trigonal BaSr2Sb2 (space group P-3m1, trigonal) was studied in r2SCAN + spin-orbit coupling (remark: The undoped crystal's own electrons and holes change the coefficient by 10 μV/K or more up to 10¹⁸ per cm³ at 900 K, and the second set's often at heavier doping and lower temperature too. Those values hang on the gap, and on giving electrons and holes the same relaxation time. r2SCAN usually makes a gap too narrow. HSE06 gives these bands a gap of 1.58 eV), where its undoped thermopower S at 900 K with relaxation time inversely proportional to the DOS equals -415 μV/K.